Computed values

PET-OMat-S (machine-learned potential) predicts that Pd4Al3 (space group Immm) has an enthalpy of formation of -0.72 eV atom⁻¹.
BLYP predicts that CoNi7 (space group Fm-3m) (remark: doubtful: it includes the strain energy of another functional's geometry) has an enthalpy of formation of 0.05 eV atom⁻¹.
Measurements on Os2Si3 (Pbcn) find a formation enthalpy of -49.5 kcal/mol, or -0.429 eV/atom (298 K). r2SCAN meta-GGA gives Os2Si3 (space group Pbcn) an enthalpy of formation of -0.45 eV atom⁻¹.
r2SCAN+U gives Co1 Mg1 O6 Sr3 (space group C2/c) an enthalpy of formation of -2.59 eV atom⁻¹.